Computed values

IrGaAl2 [Cmcm] was studied in DFT (r2SCAN), where its single-crystal elastic constant C44 equals 11.4 GPa, its single-crystal elastic constant C55 equals 92.4 GPa and its single-crystal elastic constant C66 equals 63.1 GPa.
CaNbO4 [P-1] was studied in DFT (r2SCAN), where its single-crystal elastic constant C11 equals 202 GPa, its single-crystal elastic constant C12 equals 60.9 GPa, its single-crystal elastic constant C13 equals 82.6 GPa, its single-crystal elastic constant C22 equals 149 GPa, its single-crystal elastic constant C23 equals 61.9 GPa and its single-crystal elastic constant C33 equals 215 GPa.
ordered Ta0.5Nb0.5As2 [Cm] was studied in DFT (r2SCAN), where its single-crystal elastic constant C44 equals 126 GPa, its single-crystal elastic constant C55 equals 97.0 GPa, its single-crystal elastic constant C66 equals 87.5 GPa, its single-crystal elastic constant C15 equals 0.2 GPa, its single-crystal elastic constant C25 equals 15.7 GPa and its single-crystal elastic constant C35 equals -4.8 GPa.
Pt3Rh2Y [Cmmm] was studied in DFT (r2SCAN), where its single-crystal elastic constant C11 equals 305 GPa, its single-crystal elastic constant C12 equals 154 GPa, its single-crystal elastic constant C13 equals 128 GPa, its single-crystal elastic constant C22 equals 312 GPa, its single-crystal elastic constant C23 equals 128 GPa and its single-crystal elastic constant C33 equals 414 GPa.